Simulation summary

With PBEsol, we obtain for Sr4GeS5 in I4 (at 1 GPa) a lowest optical phonon frequency at Γ (imaginary shown as negative) of 48.56 cm⁻¹. With LDA, we obtain for Cd2Hg2SSe3 in P3m1 a lowest optical phonon frequency at Γ (imaginary shown as negative) of 20.44 cm⁻¹. Calculations on CaAuCu4 in F-43m with PET-MAD-S 1.6 (machine-learned potential) yield a lowest optical phonon frequency at Γ (imaginary shown as negative) of 80.68 cm⁻¹. Calculations on ordered Hf0.5Zr0.5Si in Amm2 with PBEsol yield a lowest optical phonon frequency at Γ (imaginary shown as negative) of 140.9 cm⁻¹, an e-ph coupling constant of 0.156 and an electron mean free path at 300 K of 20.71 nm. With EAM (force field), we obtain for Fe2CoPt3 in Cmmm a lowest optical phonon frequency at Γ (imaginary shown as negative) of 72.21 cm⁻¹. Calculations on SrMgAg5 in I-4m2 ([001] axis strained uniaxially by -1.5%) with PET-OMAD-S (machine-learned potential) yield a lowest optical phonon frequency at Γ (imaginary shown as negative) of 62.19 cm⁻¹. With PBEsol, we obtain for L12 FePd3 a lowest optical phonon frequency at Γ (imaginary shown as negative) of 136.0 cm⁻¹. Calculations on Ta2Nb3Mn in R-3m with PBEsol yield a lowest optical phonon frequency at Γ (imaginary shown as negative) of 99.40 cm⁻¹. Calculations on cubic MnZrF6 (under biaxial strain of +0.5% in the (001) plane) with PET-OMat-S (machine-learned potential) yield a lowest optical phonon frequency at Γ (imaginary shown as negative) of 33.29 cm⁻¹. Calculations on Pb3Sn2SeTe4 in R-3m with PBEsol yield a lowest optical phonon frequency at Γ (imaginary shown as negative) of 33.08 cm⁻¹. Calculations on In4Ga3P3As4 in R3m ([0001] axis strained uniaxially by +1.5%) with PET-OMat-S (machine-learned potential) yield a lowest optical phonon frequency at Γ (imaginary shown as negative) of 29.07 cm⁻¹. With PET-OMAD-S (machine-learned potential), we obtain for ScKTe2 in P-421m a lowest optical phonon frequency at Γ (imaginary shown as negative) of -84.77 cm⁻¹. Calculations on MgCdGe2P4 in I-4 with r²SCAN yield a lowest optical phonon frequency at Γ (imaginary shown as negative) of 82.57 cm⁻¹, an average ε_∞ of 9.497 and a static refractive index n(0) averaged over directions of 3.082. With r²SCAN, we obtain for Sr3PbO4 in Amm2 (under biaxial strain of +4.5% in the (100) plane) a lowest optical phonon frequency at Γ (imaginary shown as negative) of -74.56 cm⁻¹, an average ε_∞ of 4.604 and a static refractive index n(0) averaged over directions of 2.146. Calculations on In5Ga2As7 in R3m with PBEsol yield a lowest optical phonon frequency at Γ (imaginary shown as negative) of 25.49 cm⁻¹, a lattice thermal conductivity at 300 K, averaged over x, y and z of 12.50 W/(m·K), a κ_L perpendicular to c at 300 K of 13.35 W/(m·K), a lattice contribution to the c-axis thermal conductivity at 300 K of 10.80 W/(m·K) and a mean phonon thermal conductivity κ_ph at 300 K, excluding phonon-isotope scattering of 12.54 W/(m·K). With r²SCAN, we obtain for Cd3S2Se in P63mc a lowest optical phonon frequency at Γ (imaginary shown as negative) of 22.80 cm⁻¹, a lattice thermal conductivity at 300 K, averaged over x, y and z of 8.130 W/(m·K), a lattice contribution to the c-axis thermal conductivity at 300 K of 6.638 W/(m·K) and a mean phonon thermal conductivity κ_ph at 300 K, excluding phonon-isotope scattering of 8.371 W/(m·K). Calculations on CuGa2AsSe2 in Cmc21 with MACE-MPA-0 (machine-learned potential) yield a lowest optical phonon frequency at Γ (imaginary shown as negative) of 43.74 cm⁻¹. Calculations on C2H3AgClN in P21/m (at 3 GPa) with PET-OMat-S+D3(BJ) (machine-learned potential) yield a lowest optical phonon frequency at Γ (imaginary shown as negative) of 45.39 cm⁻¹. With HSE06, we obtain for CaYIrRh3 in R3m a lowest optical phonon frequency at Γ (imaginary shown as negative) of 71.66 cm⁻¹. Calculations on Ti4CuAg in P4/mmm (constrained to the Ti4AuAg lattice) with EAM (force field) (remark: doubtful: it relaxed to a cell whose proportions differ from the given one's by over 8%) yield a lowest optical phonon frequency at Γ (imaginary shown as negative) of 57.45 cm⁻¹. With r²SCAN, we obtain for BiTaO4 in I41/a a lowest optical phonon frequency at Γ (imaginary shown as negative) of 59.92 cm⁻¹, an average ε_∞ of 5.460, a static refractive index n(0) averaged over directions of 2.337 and a refractive index difference n_e − n_o of -0.096. With PET-MAD-S 1.6 (machine-learned potential), we obtain for Al5P3Se3 in Pmm2 a lowest optical phonon frequency at Γ (imaginary shown as negative) of 59.90 cm⁻¹, a lattice thermal conductivity at 300 K, averaged over x, y and z of 15.88 W/(m·K) and a mean phonon thermal conductivity κ_ph at 300 K, excluding phonon-isotope scattering of 16.97 W/(m·K). Calculations on Ta3Pd in Cmmm with EAM (force field) (remark: doubtful: it relaxed to a cell whose proportions differ from the given one's by over 8%) yield a lowest optical phonon frequency at Γ (imaginary shown as negative) of 41.37 cm⁻¹. With PBEsol, we obtain for ordered BeS0.2Te0.8 in R3m (+2% (10-10) biaxial strain, out-of-plane dimension fixed) a lowest optical phonon frequency at Γ (imaginary shown as negative) of 47.32 cm⁻¹. With r2SCAN+rVV10, we obtain for HgCN2 in P21/c ([001] axis strained uniaxially by +1.2%) a lowest optical phonon frequency at Γ (imaginary shown as negative) of 32.00 cm⁻¹. With SevenNet-0 (machine-learned potential), we obtain for SrRh2B2N in I4/mmm a lowest optical phonon frequency at Γ (imaginary shown as negative) of 97.63 cm⁻¹. With PET-OMat-S (machine-learned potential), we obtain for TaRu2RhAl2 in P4mm a lowest optical phonon frequency at Γ (imaginary shown as negative) of 94.59 cm⁻¹. Calculations on MoAl in P4/mmm with SevenNet-0 (machine-learned potential) yield a lowest optical phonon frequency at Γ (imaginary shown as negative) of 113.8 cm⁻¹. Calculations on YAg5 in F-43m with BLYP yield a lowest optical phonon frequency at Γ (imaginary shown as negative) of 27.60 cm⁻¹. With HSE06, we obtain for VTl2F4 in I4/mmm a lowest optical phonon frequency at Γ (imaginary shown as negative) of 27.36 cm⁻¹. Calculations on ordered NbMn2Ge0.5Si0.5 in P4/mmm with PBEsol yield a lowest optical phonon frequency at Γ (imaginary shown as negative) of 152.2 cm⁻¹. With HSE06, we obtain for ZrIrZnIn in F-43m ([110] axis strained uniaxially by +2%) a lowest optical phonon frequency at Γ (imaginary shown as negative) of 97.38 cm⁻¹.